Simulation summary

Crystal & Space group & System & Theory & Remark & Result & measured \\
\hline
Mg$_2$CdZnS$_4$ & No. 31 & - & r2SCAN meta-GGA & - & volumetric mass density 3.27 g cm⁻³; ΔE vs. competing phases 18 meV/atom; cohesive energy 3.49 eV/atom & - \\
amorphous Si$_{0.87}$Ca$_{0.13}$O$_{0.478}$N$_{0.928}$ & - & - & r²SCAN+rVV10 & a learned potential made the glass & specific mass 2.81 g cm⁻³ & - \\
MgCr$_6$Sn & No. 63 & - & r2SCAN meta-GGA & - & volumetric mass density 5.93 g cm⁻³; cohesive energy 3.23 eV/atom & - \\
Mo$_3$AsTe$_3$ & No. 148 & no spin & r2SCAN meta-GGA & - & volumetric mass density 7.05 g cm⁻³; cohesive energy 3.98 eV/atom; electronic density of states at the Fermi level N(E$_F$) 0.61 per eV per atom & - \\
Nb$_5$B$_3$ & No. 65 & - & r2SCAN meta-GGA & - & volumetric mass density 7.81 g cm⁻³; ΔE vs. competing phases 45 meV/atom; cohesive energy 6.97 eV/atom; electronic density of states at the Fermi level N(E$_F$) 0.35 per eV per atom & - \\
Y3Mg2Ru & Cmmm & - & optB86b-vdW & - & volumetric mass density 4.74 g cm⁻³; ΔE vs. competing phases 17 meV/atom; electronic density of states at the Fermi level N(E$_F$) 0.62 per eV per atom & - \\
Th2TcCo3 & C2/m & - & r2SCAN meta-GGA & - & volumetric mass density 11.79 g cm⁻³; ΔE vs. competing phases 72 meV/atom; cohesive energy 5.44 eV/atom; electronic density of states at the Fermi level N(E$_F$) 0.68 per eV per atom & - \\
amorphous Ge$_{41}$Sb$_{25}$Se$_{34}$ & - & - & r²SCAN+rVV10 & a learned potential made the glass & specific mass 5.25 g cm⁻³ & - \\
La$_7$Ni$_8$InO$_{16}$(O$_2$)$_8$ & No. 1 & - & r²SCAN+U & - & volumetric mass density 5.63 g cm⁻³; ΔE vs. competing phases 195 meV/atom & - \\
Sr$_2$NiMoO$_6$ & No. 87 & - & r²SCAN+U & - & volumetric mass density 5.80 g cm⁻³; ΔE vs. competing phases -21 meV/atom & - \\
sigma-Ta$_2$Al & - & - & r2SCAN meta-GGA & - & volumetric mass density 12.69 g cm⁻³; ΔE vs. competing phases -40 meV/atom; cohesive energy 6.80 eV/atom; electronic density of states at the Fermi level N(E$_F$) 0.52 per eV per atom & density = 12.774 g/cm³ (X-ray) \\
Ti$_3$N$_2$ & No. 167 & - & r2SCAN meta-GGA & - & volumetric mass density 5.097 g cm⁻³; average nearest-neighbor distance 2.069 Å; cell length a 5.181 Å; c-axis lattice parameter 14.43 Å; average nearest-neighbor distance at the 4-coordinate Ti site 2.097 Å & - \\
CaFeF$_5$ & No. 15 & - & r²SCAN+U & - & volumetric mass density 3.13 g cm⁻³; ΔE vs. competing phases 17 meV/atom & CaFeF5 (P21/c): density = 3.22 g/cm³ \\
Pd$_2$Ag$_2$Sn$_3$ & No. 38 & - & GGA-PBEsol & - & volumetric mass density 9.280 g cm⁻³; average nearest-neighbor distance 2.764 Å; cell length a 4.046 Å; cell length b 4.042 Å; c-axis lattice parameter 17.17 Å; average nearest-neighbor distance at the 10-coordinate Pd site 2.817 Å & - \\
amorphous Ge$_{32}$As$_{38}$Se$_{30}$ & - & - & r²SCAN+rVV10 & a learned potential made the glass & gravimetric density 4.736 g cm⁻³; Young modulus 32.363 GPa; average coordination number 3.020; average nearest-neighbor bond length 2.457 Å; formation energy per atom (E$_{form}$) -0.026 eV/atom & - \\
Hf$_3$MoW$_2$N$_6$ & No. 155 & - & r2SCAN meta-GGA & - & volumetric mass density 11.91 g cm⁻³; average nearest-neighbor distance 2.089 Å; cell length a 6.294 Å; c-axis lattice parameter 13.20 Å; average distance d$_{avg}$ from W to the 5 nearest atoms 2.110 Å; average distance d$_{avg}$ from Mo to the 5 nearest atoms 2.199 Å & - \\